{"compound": "tetragonal RbHgCd2Te3", "space_group": "P4_2/mnm", "method": "r2SCAN meta-GGA", "cell volume V [Å³]": 1042, "number of atoms in the cell": 28}